HgMn2O4 (I41/amd, #141) by r2SCAN+U => maximum on-site magnetic moment 3.36 μ_B, magnetisation μ0M 0.00 T
CsCrCl3 (I4/mcm, #140) by r²SCAN => maximum on-site magnetic moment 3.52 μ_B, magnetisation μ0M 0.36 T, absolute value of the spin polarization at EF 100 %, energy of the lowest non-ferromagnetic order relative to the ferromagnetic state 11.3 meV per magnetic atom; vs experimental value: CsCrCl3 (phase not stated): ordered moment = 3.2 μB (for Cr, neutron diffraction)
Mn2PdAs (P21/m) by r²SCAN => maximum on-site magnetic moment 4.04 μ_B, magnetisation μ0M 0.00 T, absolute value of the spin polarization at EF 0.0 %, energy of the lowest non-ferromagnetic order relative to the ferromagnetic state -149 meV per magnetic atom
EuTa4C3N2 (R-3m, #166) by r²SCAN => maximum on-site magnetic moment 6.54 μ_B, magnetisation μ0M 0.00 T, absolute value of the spin polarization at EF 0.0 %, energy of the lowest non-ferromagnetic order relative to the ferromagnetic state -4 meV per magnetic atom
LiVTc2O6 (R3, #146) by r2SCAN+U => maximum on-site magnetic moment 1.53 μ_B, magnetisation μ0M 0.23 T, energy of the lowest non-ferromagnetic order relative to the ferromagnetic state -173 meV per magnetic atom
PaPt2Sn (Fm-3m, #225) by r²SCAN (remark: the magnetic order is undecided) => maximum on-site magnetic moment 0.26 μ_B, magnetisation μ0M 0.06 T, absolute value of the spin polarization at EF 4 %, energy of the lowest non-ferromagnetic order relative to the ferromagnetic state 3 meV per magnetic atom
NaLa3V4O12 (P1) by r2SCAN+U => maximum on-site magnetic moment 1.36 μ_B, magnetisation μ0M 0.00 T, energy of the lowest non-ferromagnetic order relative to the ferromagnetic state -3 meV per magnetic atom
Sr3Os2O9 (R-3m, #166) by r²SCAN => maximum on-site magnetic moment 0.64 μ_B, magnetisation μ0M 0.00 T, absolute value of the spin polarization at EF 0.0 %, energy of the lowest non-ferromagnetic order relative to the ferromagnetic state -77 meV per magnetic atom
KMo2Cl4F3 (C2) by r²SCAN => maximum on-site magnetic moment 1.41 μ_B, magnetisation μ0M 0.00 T
Cs2NaCrF5 (I4/mmm, #139) by r2SCAN+U+rVV10 => maximum on-site magnetic moment 2.97 μ_B, magnetisation μ0M 0.00 T, energy of the lowest non-ferromagnetic order relative to the ferromagnetic state -40 meV per magnetic atom
Lu10Mn12AlC18 (I-43m, #217) by r²SCAN => maximum on-site magnetic moment 1.59 μ_B, magnetisation μ0M 0.00 T, absolute value of the spin polarization at EF 0.0 %, energy of the lowest non-ferromagnetic order relative to the ferromagnetic state -81 meV per magnetic atom
UNi2Ge2 (I4/mmm, #139) by GGA-PBEsol => maximum on-site magnetic moment 1.79 μ_B, magnetisation μ0M 0.00 T, absolute value of the spin polarization at EF 0.0 %, energy of the lowest non-ferromagnetic order relative to the ferromagnetic state -43 meV per magnetic atom
Sr2CuCoO4 (Pmmm) by r²SCAN => maximum on-site magnetic moment 2.26 μ_B, magnetisation μ0M 0.00 T
K2CrCl4 (Cmce, #64) by r2SCAN+rVV10 (remark: the magnetic order is undecided) => maximum on-site magnetic moment 3.43 μ_B, magnetisation μ0M 0.25 T, energy of the lowest non-ferromagnetic order relative to the ferromagnetic state 0.0 meV per magnetic atom
RbCrO2 (R-3m, #166) by r2SCAN+U (remark: the magnetic order is undecided) => maximum on-site magnetic moment 2.53 μ_B, magnetisation μ0M 0.67 T, energy of the lowest non-ferromagnetic order relative to the ferromagnetic state -0.2 meV per magnetic atom
Co3SnN (Pm-3m) by r²SCAN => maximum on-site magnetic moment 1.14 μ_B, magnetisation μ0M 0.74 T, absolute value of the spin polarization at EF 14 %, energy of the lowest non-ferromagnetic order relative to the ferromagnetic state 34 meV per magnetic atom
Mn3Fe2O2F8 (P21/c) by r2SCAN+U => maximum on-site magnetic moment 4.23 μ_B, magnetisation μ0M 0.00 T, energy of the lowest non-ferromagnetic order relative to the ferromagnetic state -127 meV per magnetic atom
Yb7As3 (P63mc, #186) by r²SCAN => maximum on-site magnetic moment 0.19 μ_B, magnetisation μ0M 0.11 T, absolute value of the spin polarization at EF 12 %, energy of the lowest non-ferromagnetic order relative to the ferromagnetic state 39.4 meV per magnetic atom
MnS3 (Pnnm) by GGA-PBE => maximum on-site magnetic moment 1.69 μ_B, magnetisation μ0M 0.00 T, absolute value of the spin polarization at EF 0.0 %, energy of the lowest non-ferromagnetic order relative to the ferromagnetic state -62 meV per magnetic atom
Ba2FeN3 (Cmce, #64) by r²SCAN (remark: the magnetic order is undecided) => maximum on-site magnetic moment 2.07 μ_B, magnetisation μ0M 0.32 T, absolute value of the spin polarization at EF 28 %, energy of the lowest non-ferromagnetic order relative to the ferromagnetic state 0.0 meV per magnetic atom
Ag2MnGaTe4 (Pmn21) by r²SCAN => maximum on-site magnetic moment 4.22 μ_B, magnetisation μ0M 0.19 T, absolute value of the spin polarization at EF 85 %, energy of the lowest non-ferromagnetic order relative to the ferromagnetic state 43.7 meV per magnetic atom
KFe3O6 (C2/m, #12) by r2SCAN+U (remark: the magnetic order is undecided) => maximum on-site magnetic moment 3.95 μ_B, magnetisation μ0M 0.00 T, energy of the lowest non-ferromagnetic order relative to the ferromagnetic state -29 meV per magnetic atom
K2AgFeI6 (P21/c, #14) by r2SCAN+rVV10 => maximum on-site magnetic moment 3.83 μ_B, magnetisation μ0M 0.00 T, energy of the lowest non-ferromagnetic order relative to the ferromagnetic state -30 meV per magnetic atom
RbNiFeF6 (F-43m) by r²SCAN => maximum on-site magnetic moment 3.99 μ_B, magnetisation μ0M 0.28 T
Co3Mn3W2O12 (P1, #1) by r2SCAN+U => maximum on-site magnetic moment 4.16 μ_B, energy of the lowest non-ferromagnetic order relative to the ferromagnetic state -24 meV per magnetic atom
CsRbCr2Cl6 (Cc, #9) by r2SCAN+rVV10 => maximum on-site magnetic moment 3.37 μ_B, magnetisation μ0M 0.00 T, energy of the lowest non-ferromagnetic order relative to the ferromagnetic state -58 meV per magnetic atom
Fe3AlO6 (Ima2, #46) by r²SCAN => maximum on-site magnetic moment 3.78 μ_B, magnetisation μ0M 0.00 T, energy of the lowest non-ferromagnetic order relative to the ferromagnetic state -322 meV per magnetic atom
PdTiF6 (R-3, #148) by r²SCAN => maximum on-site magnetic moment 1.45 μ_B, magnetisation μ0M 0.00 T, energy of the lowest non-ferromagnetic order relative to the ferromagnetic state -9 meV per magnetic atom
UB2N (R-3m, #166) by r²SCAN => maximum on-site magnetic moment 2.10 μ_B, magnetisation μ0M 0.00 T, absolute value of the spin polarization at EF 0.0 %, energy of the lowest non-ferromagnetic order relative to the ferromagnetic state -52 meV per magnetic atom
USbAs (I4/mmm, #139) by r2SCAN+rVV10 => maximum on-site magnetic moment 2.11 μ_B, magnetisation μ0M 0.00 T, absolute value of the spin polarization at EF 0.0 %, energy of the lowest non-ferromagnetic order relative to the ferromagnetic state -39.7 meV per magnetic atom
Cs2NiF5 (P4/mmm, #123) by r²SCAN => maximum on-site magnetic moment 0.81 μ_B, magnetisation μ0M 0.00 T, energy of the lowest non-ferromagnetic order relative to the ferromagnetic state -101 meV per magnetic atom
CrF2 (Pbam, #55) by r2SCANh => maximum on-site magnetic moment 2.90 μ_B, magnetisation μ0M 0.00 T, energy of the lowest non-ferromagnetic order relative to the ferromagnetic state -137 meV per magnetic atom; vs experimental value: CrF2 (P21/c): ordered moment = 3.96 μB (for Cr, 4.2 K)